Simulation summary

strontium zirconium selenide (SrZrSe3) (space group Pnma, orthorhombic)
functional: r²SCAN+rVV10
Sr RMS displacement per axis at 0 K: 0.047 Å
Zr RMS displacement per axis at 0 K: 0.041 Å
Se RMS displacement per axis at 0 K: 0.043 Å

BaYInO4 (space group P21/c)
functional: r²SCAN
Ba RMS displacement per axis at 0 K: 0.038 Å
Y RMS displacement per axis at 0 K: 0.036 Å
In RMS displacement per axis at 0 K: 0.032 Å
O RMS displacement per axis at 0 K: 0.060 Å

Ti4CoBi2 intermetallic (space group I4/mcm, tetragonal)
functional: r²SCAN
Ti RMS displacement per axis at 0 K: 0.045 Å
Co RMS displacement per axis at 0 K: 0.046 Å
Bi RMS displacement per axis at 0 K: 0.033 Å

Sc3As2S (space group Immm, orthorhombic)
functional: r²SCAN
Sc RMS displacement per axis at 0 K: 0.046 Å
As RMS displacement per axis at 0 K: 0.038 Å
S RMS displacement per axis at 0 K: 0.049 Å

CmHBr2 (space group P6_3/mmc, hexagonal)
functional: r²SCAN+rVV10
root-mean-square displacement of Cm along one axis at 0 K: 0.030 Å
H RMS displacement per axis at 0 K: 0.131 Å
Br RMS displacement per axis at 0 K: 0.045 Å

pyrite-type CdS2 (space group Pa-3, cubic)
functional: r²SCAN
Cd RMS displacement per axis at 0 K: 0.045 Å
S RMS displacement per axis at 0 K: 0.053 Å

rubidium samarium silver selenide (RbSm2Ag3Se5) (space group Cmcm, orthorhombic)
functional: r²SCAN+rVV10
Rb RMS displacement per axis at 0 K: 0.055 Å
Ag RMS displacement per axis at 0 K: 0.048 Å
Sm RMS displacement per axis at 0 K: 0.037 Å
Se RMS displacement per axis at 0 K: 0.043 Å

cobalt nickel silicide (CoNiSi4) (space group R-3m, rhombohedral)
functional: r²SCAN
Co RMS displacement per axis at 0 K: 0.036 Å
Ni RMS displacement per axis at 0 K: 0.038 Å
Si RMS displacement per axis at 0 K: 0.045 Å

AsI3 (space group R-3)
functional: r²SCAN+rVV10
As RMS displacement per axis at 0 K: 0.051 Å
I RMS displacement per axis at 0 K: 0.049 Å

RbVF4·2H2O (space group C2/c, monoclinic)
functional: r²SCAN+U
Rb RMS displacement per axis at 0 K: 0.058 Å
V RMS displacement per axis at 0 K: 0.046 Å
O RMS displacement per axis at 0 K: 0.071 Å
H RMS displacement per axis at 0 K: 0.131 Å
F RMS displacement per axis at 0 K: 0.072 Å

BaLaAgTe2Se (space group Cmcm, orthorhombic)
functional: r²SCAN+rVV10
Ag RMS displacement per axis at 0 K: 0.048 Å
Ba RMS displacement per axis at 0 K: 0.042 Å
La RMS displacement per axis at 0 K: 0.037 Å
Te RMS displacement per axis at 0 K: 0.040 Å
Se RMS displacement per axis at 0 K: 0.044 Å

NaBO2 (space group R-3c)
functional: r²SCAN
Na RMS displacement per axis at 0 K: 0.068 Å
B RMS displacement per axis at 0 K: 0.057 Å
O RMS displacement per axis at 0 K: 0.064 Å

MgInAlSe4 (space group I-4)
functional: r²SCAN+rVV10
Mg RMS displacement per axis at 0 K: 0.061 Å
In RMS displacement per axis at 0 K: 0.042 Å
Al RMS displacement per axis at 0 K: 0.054 Å
Se RMS displacement per axis at 0 K: 0.046 Å

Tl2PaBr6 (space group P21/c)
functional: r²SCAN+rVV10
Tl RMS displacement per axis at 0 K: 0.052 Å
Pa RMS displacement per axis at 0 K: 0.038 Å
Br RMS displacement per axis at 0 K: 0.058 Å

cadmium antimonide (CdSb2) (space group I4_122, tetragonal)
functional: r²SCAN+rVV10
Cd RMS displacement per axis at 0 K: 0.050 Å
Sb RMS displacement per axis at 0 K: 0.041 Å

palladium telluride (Pd20Te7) (space group R-3, rhombohedral)
functional: r²SCAN
Pd RMS displacement per axis at 0 K: 0.044 Å
Te RMS displacement per axis at 0 K: 0.037 Å